Calculated properties

CaO₁₀P₂Ti₂ (space group Fdd2, no. 43) was studied in r²SCAN+SOC, where its valence-band spin splitting Δ_v equals 0.00 meV and its conduction band spin-splitting energy equals 0.00 meV.
Within DFT (PBEsol), LiO₄RbS (space group F4̄3m, no. 216) is found to have a CBM effective mass of 0.61 m0.
HfLi₄Pu₃S₈ (space group R3̄m, no. 166) was studied in r2SCAN meta-GGA, where its E_form equals -1.85 eV/atom.
BaSr2Y2Cu2PtO10 (space group C2/m) (temperature: 300, grain: 20) was studied in r²SCAN+U, where its 4-phonon to total scattering rate ratio τ_4ph⁻¹/τ_tot⁻¹ for heat-carrying modes (phonon BTE, r2SCAN+U, 300 K) equals 20.9 % and its thermal-conductivity-weighted median phonon mean free path Λ_50 at room temperature (Boltzmann transport, r2SCAN with Hubbard U) equals 2.2 nm.
Within phonons at Γ and the response to a field (r²SCAN), sulvanite Cu3NbTe4 (space group P-43m) (temperature: 900, bands: hse06, carriers: electrons, doping: 19) is found to have a DC dielectric constant specified in the AMSET settings of 9.3 and an effective energy of the polar optical phonons of 17 meV.
Within r2SCAN meta-GGA, Ca₃Si₄Zn₂ (space group C2/m, no. 12) (remark: metallic, and in good metals electrons carry most of the heat) is found to have a bulk-to-shear modulus ratio of 1.32, a compressional wave velocity of 6.37 km s⁻¹, a transverse sound velocity of 3.91 km s⁻¹, an average sound velocity of 4.32 km s⁻¹, a Debye temp. of 467 K and a minimal lattice thermal conductivity (k_min) of 1.0 W/m-K.
Within r²SCAN+SOC, Br₂Cl₄Rb₂Te (space group I4/m, no. 87) is found to have a valence-band spin splitting Δ_v of 0.00 meV, a valence-band spin-splitting coefficient α of 0.00 eV Å, a conduction band spin-splitting energy of 0.00 meV and a SOC-induced spin-splitting parameter α (conduction band) of 0.00 eV Å.
Pt on Si's site in β-Si3N4 (space group P63/m) (in the growth that favours it most) was studied in r²SCAN with HSE06 band edges, where its formation energy E_f of the defect with charge +2 for a Fermi level at the top of the valence band equals 6.39 eV, its formation energy E_f of the defect with charge +1 for a Fermi level at the top of the valence band equals 6.59 eV, its formation energy E_f of the defect with charge 0 for a Fermi level at the top of the valence band equals 7.75 eV, its formation energy E_f of the defect with charge -1 for a Fermi level at the top of the valence band equals 10.03 eV, its formation energy E_f of the defect with charge -2 for a Fermi level at the top of the valence band equals 13.42 eV and its formation energy E_f of the defect with charge -3 for a Fermi level at the top of the valence band equals 17.03 eV.
Within r²SCAN+rVV10, Ba₄I₂N₄W (space group P2₁, no. 4) is found to have an E above hull of 0.0 meV per atom, an E_coh of 5.04 eV/atom, a crystallographic density D_x of 5.64 g/cm3 and a SOC-corrected formation energy of -1.454 eV/atom.
Within DFT (PBEsol), CeCuLaO₄ (space group Cmcm, no. 63) (remark: doubtful) is found to have a near-Fermi-level density of states (DOS, window half-width ≈ 0.4 eV) of 1.101 states/eV per atom.
monolayer WTeS stacked on monolayer W₀.₅Mo₀.₅Te₂ was studied in r²SCAN+rVV10 with HSE06 band edges, where its conduction band discontinuity ΔE_c (positive if higher in WTeS) equals -0.665 eV.
Within r2SCAN meta-GGA, SrGeV2O8 (space group C2/c) is found to have a K_0 of 72 GPa.
β-Ga1.5Al0.5O3/β-Ga0.5Al1.5O3, pseudomorphic on β-Ga0.5Al1.5O3(2̄01) was studied in a dielectric-dependent hybrid+SOC, where its conduction band discontinuity ΔE_c (positive if higher in β-Ga0.5Al1.5O3) equals 0.958 eV, its calculated energy gap of β-Ga1.5Al0.5O3 equals 5.748 eV and its calculated energy gap of β-Ga0.5Al1.5O3 equals 7.043 eV.
AgMo₃O₁₆P₃ (space group P1̄, no. 2) was studied in r²SCAN+U, where its EFG V_zz (Ag) equals -5.98 ×10²¹ V/m² and its electric field gradient asymmetry η at the silver nucleus equals 0.94.
TiVAlN (space group P-6m2) (on the lattice of TiTaAlN) was studied in MS2, where its near-Fermi-level density of states (DOS, window half-width ≈ 0.2 eV) equals 0.691 states/eV per atom.
Within r2SCAN meta-GGA, AgCuY₂ (space group P4/mmm, no. 123) is found to have an Im ε_inter at ħω = 3 eV of 5.7 and an Im ε_inter at ħω = 5 eV of 6.6.